| formula | space group | method | remark | result |
|---|---|---|---|---|
| TlTiHF6 | P1 | r2SCAN shifted to the HSE06 gap | - | refractive index at 589 nm (at 38° from c) 1.62; refractive index at 589 nm (at 29° from a) 1.66; refractive index at 589 nm (at 52° from c) 1.70 |
| Y2Ir5B4 | Fmmm | PBEsol | - | bulk modulus 234 GPa |
| holmium pentaphosphide | P21/m | HSE06 | - | undoped Seebeck coefficient (300 K) -258 μV/K; undoped Seebeck coefficient (600 K) -200 μV/K; undoped Seebeck coefficient (900 K) -184 μV/K |
| Ni3CuO | Pm-3m | r2SCAN | with most of the surface rearranged | elongation of the equilibrium shape 1; flatness of the equilibrium shape 1; mean surface energy of the equilibrium shape 1.213 J/m²; formation energy of a 5 nm particle -0.054 eV per atom |